Calculated properties

* bismuthyl iodate [Pca2₁]: r2SCAN+rVV10 bulk modulus 68 GPa
* Ho₁₀Tl₃Bi₃ [P-62m]: r2SCAN+rVV10 bulk modulus 68 GPa
* Ca₃AlO [Pm-3m]: AM05 bulk modulus 53 GPa
* Ta₄WMo [Amm2]: GGA-PBEsol bulk modulus 235 GPa
* Zn₂W₃O₈ [P6₃mc]: r2SCAN+U bulk modulus 198 GPa
* Sr₄CaCd [P4/mmm]: HSEsol bulk modulus 16 GPa
* Ca2Cu4AlGe3 [P-4m2]: r²SCAN bulk modulus 87 GPa
* Rb2SrTc2O5F2 [I4/mmm]: r²SCAN bulk modulus 87 GPa